First-principles data

crystal	space group	system	theory	frequency below which heat is carried in 100 nm grains (50%) [cm-1]	frequency below which heat is carried in 100 nm grains (90%) [cm-1]
magnesium gallium selenide (MgGa$_2$Se$_4$)	R$\bar{3}$m, No. 166	calculated at 600 K	r2SCAN+rVV10	63	107